First-principles data

With GAM, we obtain for V2Mo3 (space group R-3m) a volume of the conventional unit cell (hexagonal axes) of 222.0 Å³ and a number of atoms in the cell of 15.
With DFT-r2SCAN, we obtain for GeLa2S5 (space group P2_1/c, no. 14) a volume of the conventional unit cell (32 atoms) of 768.6 Å³.
Calculations on B2 HgLi with PBE+D3(BJ) yield a volume of the conventional unit cell of 34.13 Å³ and a number of formula units Z of 1.
Calculations on orthorhombic-I O2Zr with DFT (LDA) yield a volume of the conventional unit cell of 274.3 Å³, a number of formula units Z of 8 and a volume per atom of 11.43 Å³.
Calculations on AgAlO2 (space group C2/m) with DFT-PBEsol yield a volume of the conventional unit cell of 83.05 Å³ and a number of formula units Z of 2.
With DFT-PBE, we obtain for As5La3Zr (space group P6_3/mcm, no. 193) a volume of the conventional unit cell (Z = 2) of 435.6 Å³.
With DFT-PBEsol, we obtain for C2Cr3HfN2 (space group C2/m, no. 12) a volume of the conventional unit cell of 145.1 Å³ and a number of formula units Z of 2.
Calculations on NaTlZn2P2 (space group P-3m1) with DFT-HSE06 yield a volume of the conventional unit cell of 133.9 Å³, a number of formula units Z of 1 and a volume per atom of 22.31 Å³.
Calculations on Li2ThBr6 (space group P-31m) with HSE06+D3(BJ) yield a volume of the conventional unit cell of 250.9 Å³ and a number of formula units Z of 1.
With PET-OMAD-S (machine-learned potential), we obtain for HfO4Ti (space group Pmc2_1, no. 26) a volume of the conventional unit cell of 219.4 Å³, a number of atoms in the cell of 12 and a volume per atom of 18.28 Å³.
With MACE-MPA-0 (machine-learned potential), we obtain for LaCoPb2Si (space group Fmm2) a volume of the conventional unit cell of 475.7 Å³ and a number of formula units Z of 4.
With PBE+D3(BJ), we obtain for CdI2-type HfS2 a volume of the conventional unit cell of 64.53 Å³ and a number of atoms in the cell of 3.
With DFT-r2SCAN, we obtain for MgNa2O4Si (space group Pna2_1, no. 33) a volume of the conventional unit cell (Z = 4) of 404.5 Å³.
With DFT-r2SCAN, we obtain for cristobalite O2Si (space group P4_12_12, no. 92) a volume of the conventional unit cell of 171.8 Å³, a number of atoms in the cell of 12 and a volume per atom of 14.32 Å³.
Calculations on Ti3SiO8 (space group C2/m) with rigid-ion Morse (force field) yield a volume of the conventional unit cell of 237.9 Å³ and a number of atoms in the cell of 24.
Calculations on C2CrV2 (space group Cmc2_1, no. 36) with PET-OMat-S (machine-learned potential) yield a volume of the conventional unit cell of 191.1 Å³ and a number of atoms in the cell of 20.
With r²SCAN+U, we obtain for F9NiSn3 (space group Cc, no. 9) a volume of the conventional unit cell (Z = 4) of 850.2 Å³.
With PET-OMat-S (machine-learned potential), we obtain for CoCu2Ni (space group P3m1, no. 156) a volume of the conventional unit cell of 45.21 Å³ and a number of atoms in the cell of 4.
Calculations on AlGa3N5PSc2 (space group P3, no. 143) with DFT-PBEsol yield a volume of the conventional unit cell (12 atoms) of 158.9 Å³.
With r²SCAN+rVV10, we obtain for W3MoSe4S4 (space group P-6m2) a volume of the conventional unit cell of 232.0 Å³ and a number of formula units Z of 1.
With DFT-HSE06, we obtain for Br4Cl2CsRb5 (space group C2/m, no. 12) a volume of the conventional unit cell of 1000 Å³ and a number of formula units Z of 2.
Calculations on AgAu6Ba2 (space group C2, no. 5) with DFT-r2SCAN yield a volume of the conventional unit cell (144 atoms) of 3540 Å³.
Calculations on GeI3K (space group R3m, no. 160) with DFT (LDA) yield a volume of the conventional unit cell (hexagonal axes) of 585.7 Å³ and a number of formula units Z of 3.
Calculations on CGe (space group R3m, no. 160) with r²SCAN+rVV10 yield a volume of the conventional unit cell (hexagonal axes) of 360.8 Å³ and a number of atoms in the cell of 30.
Calculations on Al2Au6IrNi3 (space group P3m1, no. 156) with DFT-r2SCAN yield a volume of the conventional unit cell (Z = 1) of 190.4 Å³ and a volume per atom of 15.87 Å³.
Calculations on Tl2Pb2Cu2GeSiO8 (space group P21) with r²SCAN+U yield a volume of the conventional unit cell of 569.6 Å³, a number of formula units Z of 2 and a volume per atom of 17.80 Å³.
Calculations on F3Lu (space group P-3m1, no. 164) with DFT-PBEsol yield a volume of the conventional unit cell (Z = 1) of 52.78 Å³.
With DFT-r2SCAN, we obtain for Li2GeV2O8 (space group P-4) a volume of the conventional unit cell (Z = 1) of 180.2 Å³ and a volume per atom of 13.86 Å³.
With BLYP, we obtain for Mo3Ta2 (space group R-3m, no. 166) a volume of the conventional unit cell (hexagonal axes, 15 atoms) of 259.0 Å³.
Calculations on HfSi3CGe3 (space group Pmm2) with DFT-HSE06 yield a volume of the conventional unit cell of 156.8 Å³, a number of atoms in the cell of 8 and a volume per atom of 19.60 Å³.
Calculations on NbV2Ge2Si4 (space group Fmm2) with DFT-PBEsol yield a volume of the conventional unit cell (36 atoms) of 496.4 Å³.
With r²SCAN+U, we obtain for F9MnTi2 (space group P-3m1, no. 164) a volume of the conventional unit cell (Z = 1) of 186.0 Å³.